When NiCo₂Mn (Pmm2, No. 25) is calculated with DFT (PBE) (remark: another spin order may be lower), the total magnetization per formula unit is 5.56 μ_B.
When Ti₆Bi₇PrO₂₄ (P1, No. 1) is calculated with r2SCAN meta-GGA (remark: 4f moments left out), the total magnetization per formula unit is 0.00 μ_B.
We ran r2SCAN meta-GGA on Rh₂LaB₂ (Fddd, No. 70) and found that its total magnetization per formula unit is 0.00 μ_B.
When FeMn₂Na₃O₆ (P1̄, No. 2) is calculated with PBE+U, the total magnetization per formula unit is 0.00 μ_B.
When V2Pt2Se5Te3 (P3m1) is calculated with rVV10 (remark: another spin order may be lower), the total magnetization per formula unit is 2.54 μ_B.
We ran r2SCAN+rVV10 on Au₂ZrAsP (Pm, No. 6) and found that its total magnetization per formula unit is 0.00 μ_B.
When Pt₂MnO₆ (P3̄1m, No. 162) is calculated with r2SCAN+rVV10 (remark: other calculations of this phase find no net moment), the total magnetization per formula unit is 3.00 μ_B.
When In₃AlRh₂Cu₂Fe₄Hf₄ (Fmm2, No. 42) is calculated with r2SCAN meta-GGA (remark: another spin order may be lower), the total magnetization per formula unit is 3.06 μ_B.